Simulation summary

At the PET-OMat-S (machine-learned potential) level, TaNbWC3 (space group P-62c) shows a volume of the unit cell (12 atoms) of 142.7 Å³.
At the r²SCAN level, cubic RuTe2 shows a unit cell volume (12 atoms) of 267.1 Å³.
According to r²SCAN, wurtzite CdTe (space group P63mc) has a conventional cell volume of 141.1 Å³, a number of atoms in the cell of 4 and a volume per atom of 35.28 Å³.
According to revPBE, rhombohedral Ga2InP3 (space group R3, #146) has a cell volume V (hexagonal axes) of 847.1 Å³ and a number of atoms in the cell of 36.
At the AM05 level, NbRuCu (space group I4mm) shows a conventional cell volume of 85.86 Å³, a number of atoms in the cell of 6 and a volume per atom of 14.31 Å³.
At the PET-OMat-S (machine-learned potential) level, B2CTe (space group I-42d) shows a unit-cell volume (16 atoms) of 185.4 Å³.
According to optPBE-vdW, tetragonal ordered ZnSn0.5Si0.5Bi2 (space group I-4, #82) has a unit-cell volume of 549.5 Å³ and a number of atoms in the cell of 16.
According to r²SCAN, Hg3Zn3S2Se4 (space group Cm) has a volume of the unit cell of 597.3 Å³ and a number of formula units Z of 2.
According to r²SCAN, triclinic Rh7GaBa8F40 (space group P-1, #2) has a unit-cell volume of 795.2 Å³, a number of atoms in the cell of 56 and a volume per atom of 14.20 Å³.
At the PET-OMAD-S+D3(BJ) (machine-learned potential) level, monoclinic B6P5N (space group Cm, #8) shows a cell volume V (24 atoms) of 246.5 Å³.
At the rVV10 level, monoclinic SnGe3SeTe3 (space group Pm, #6) shows a unit cell volume of 239.0 Å³, a number of formula units Z of 1 and a volume per atom of 29.88 Å³.
According to SevenNet-l3i5 (machine-learned potential), B2 MnNi (space group Pm-3m, #221) has a cell volume of 24.83 Å³, a number of atoms in the cell of 2 and a volume per atom of 12.42 Å³.
According to LDA, tetragonal Ni2ScSi2 (space group I4/mmm, #139) has a unit cell volume of 132.0 Å³, a number of formula units Z of 2 and a volume per atom of 13.20 Å³.
At the r²SCAN level, Ca2Pb4Se3S3 (space group P2/m) shows a cell volume V of 325.3 Å³, a number of formula units Z of 1 and a volume per atom of 27.10 Å³.
At the GGA-PBEsol level, tetragonal AuCoBa2N (space group P4/mmm, #123) shows a cell volume (Z = 1) of 112.4 Å³.
At the MACE-MPA-0 (machine-learned potential) level, tetragonal W3P (space group I-42m, #121) shows a unit cell volume of 468.7 Å³ and a number of atoms in the cell of 32.
According to HISS+SOC, cubic ZnCu4Hf (space group F-43m, #216) has a cell volume V (24 atoms) of 328.0 Å³ and a volume per atom of 13.67 Å³.
At the r²SCAN level, tetragonal Bi2LaLi (space group P4/nmm, #129) shows a unit cell volume of 230.3 Å³, a number of formula units Z of 2 and a volume per atom of 28.79 Å³.
At the GGA-PBEsol level, orthorhombic Pd5Hf (space group Cmmm, #65) shows a conventional cell volume of 182.7 Å³, a number of atoms in the cell of 12 and a volume per atom of 15.22 Å³.
At the r²SCAN level, orthorhombic AlCuO2 (space group Pna21, #33) shows a cell volume V of 175.7 Å³ and a number of formula units Z of 4.
According to r²SCAN, orthorhombic V2TiWC4 (space group Pmm2, #25) has a volume of the conventional unit cell of 79.28 Å³ and a number of atoms in the cell of 8.
According to r²SCAN+D3(BJ)-ATM, hexagonal GaV2N (space group P63/mmc, #194) has a conventional cell volume of 91.30 Å³ and a number of formula units Z of 2.
According to r²SCAN, CoPt2Cu (space group R-3m) has a conventional cell volume (hexagonal axes, 12 atoms) of 162.6 Å³ and a volume per atom of 13.55 Å³.
According to r²SCAN+rVV10, orthorhombic AuCs2F (space group Pnma, #62) has a unit cell volume (Z = 4) of 547.4 Å³.